DFT results

When trigonal MgCu3S3Te in P3m1 is calculated with PET-OMat-S (machine-learned potential), the conventional cell volume is 332.2 Å³ and the number of atoms in the cell is 16.
When tetragonal KCr2OF5 in P4/mmm is calculated with r²SCAN+U, the conventional cell volume is 116.4 Å³, the number of atoms in the cell is 9 and the volume per atom is 12.93 Å³.